Q: What does r2SCAN give for Cd4MgLi3 (P-4m2)?
A: The cell volume V (8 atoms) is 151.1 Å³.

Q: What does PBEsol give for Al6Ag2NiCo (Amm2)?
A: The cell volume V (20 atoms) is 283.5 Å³.

Q: What does PET-OMAD-S (machine-learned potential) give for SnCd3Se3Te (P3m1)?
A: The cell volume V is 249.8 Å³, the number of formula units Z is 1 and the volume per atom is 31.23 Å³.

Task: estimate the r2SCAN+rVV10 result for LiAuIn2 (Fm-3m).
Answer: cell volume V (16 atoms) 305.8 Å³

Task: estimate the vdW-DF3-opt2 result for ThGa2C2 (P-3m1).
Answer: cell volume V 70.55 Å³ and number of atoms in the cell 5

Task: estimate the r2SCAN result for YMoN3 (C2/c).
Answer: cell volume V (40 atoms) 596.0 Å³

Task: estimate the PET-OMAD-S (machine-learned potential) result for Ag3Cu3Pt2 (Fmmm).
Answer: cell volume V 456.6 Å³, number of formula units Z 4 and volume per atom 14.27 Å³

Task: estimate the PBEsol result for Al5Ga3As6Sb2 (Cm).
Answer: cell volume V 778.4 Å³, number of atoms in the cell 32 and volume per atom 24.33 Å³

Task: estimate the r2SCAN+rVV10 result for AuNCO (Pm).
Answer: cell volume V (8 atoms) 111.7 Å³

Q: What does PBE give for ScYAg2O4 (Pnnm)?
A: The cell volume V (16 atoms) is 247.0 Å³.

Q: What does PET-OMat-S (machine-learned potential) give for Fe2NiSn3 (Cmmm)?
A: The cell volume V (Z = 2) is 212.9 Å³.

Q: What does r2SCAN+U+rVV10 give for NiK6Cl8 (Fm-3m)?
A: The cell volume V is 1830 Å³ and the number of formula units Z is 4.

Task: estimate the PET-MAD-S 1.6 (machine-learned potential) result for MoWCrO9 (P2/m).
Answer: cell volume V 170.1 Å³ and number of formula units Z 1

Q: What does r2SCAN+rVV10 give for Ni9As8 (Fm-3m)?
A: The cell volume V is 1065 Å³ and the number of atoms in the cell is 68.

Q: What does PET-OMAD-S (machine-learned potential) give for TlLi3 (Fm-3m)?
A: The cell volume V (Z = 4) is 285.9 Å³.

Q: What does r2SCAN+D3(BJ) give for SnCuO2 (C2/m)?
A: The cell volume V (Z = 4) is 264.0 Å³.

Task: estimate the r2SCAN result for Rh4CaSr (P-3m1).
Answer: cell volume V 219.0 Å³, number of formula units Z 2 and volume per atom 18.25 Å³

Task: estimate the PBEsol result for Mg4KSb3 (R-3m).
Answer: cell volume V (hexagonal axes) 717.8 Å³ and number of formula units Z 3

Q: What does PBE give for SnFe4Lu2Si3 (Pma2)?
A: The cell volume V is 298.6 Å³ and the number of atoms in the cell is 20.

Task: estimate the r2SCAN+rVV10 result for Ga2Ag3Ni3 (Pmmm).
Answer: cell volume V (8 atoms) 108.9 Å³ and volume per atom 13.62 Å³

Q: What does r2SCAN+rVV10 give for tin monosulfide (P21/m)?
A: The cell volume V (4 atoms) is 96.90 Å³.

Q: What does MACE-MPA-0 (machine-learned potential) give for Cd4S3Te (P3m1)?
A: The cell volume V is 230.0 Å³, the number of formula units Z is 1 and the volume per atom is 28.75 Å³.

Task: estimate the r2SCAN result for YSiB (P63/mmc).
Answer: cell volume V 90.78 Å³, number of formula units Z 2 and volume per atom 15.13 Å³

Task: estimate the PET-OMat-S (machine-learned potential) result for AuNa3 (Fm-3m).
Answer: cell volume V (16 atoms) 401.9 Å³ and volume per atom 25.12 Å³

Q: What does PBEsol give for IrAs3 (Im-3)?
A: The cell volume V is 610.7 Å³, the number of atoms in the cell is 32 and the volume per atom is 19.08 Å³.

Q: What does WC give for SiGe (I-4m2)?
A: The cell volume V is 68.35 Å³, the number of formula units Z is 2 and the volume per atom is 17.09 Å³.

Task: estimate the r2SCAN result for Zn2As2O7 (C2/m).
Answer: cell volume V 262.7 Å³, number of formula units Z 2 and volume per atom 11.94 Å³

Q: What does optB88-vdW give for SnTiZrS6 (Cm)?
A: The cell volume V (Z = 2) is 398.9 Å³ and the volume per atom is 22.16 Å³.

Task: estimate the PET-OMat-S (machine-learned potential) result for SnPd2Mg2 (Immm).
Answer: cell volume V (10 atoms) 191.6 Å³

Q: What does HSE06 give for Mn8Ir (I4/mmm) (remark: not the ground state; doubtful)?
A: The cell volume V is 193.8 Å³, the number of formula units Z is 2 and the volume per atom is 10.77 Å³.

Q: What does r2SCAN+D3(BJ) give for CuLaBaSe3 (Cmcm)?
A: The cell volume V (Z = 4) is 659.8 Å³ and the volume per atom is 27.49 Å³.

Q: What does HSE06+D3 give for Pr2SeS2 (Pnma)?
A: The cell volume V (Z = 4) is 481.4 Å³ and the volume per atom is 24.07 Å³.